Calculated properties

r2SCAN run on Rb2NaPuOF5 [#107] finished: on-site magnetic moment m_Pu = 3.27 Bohr magnetons, on-site magnetic moment m_O = -0.10 Bohr magnetons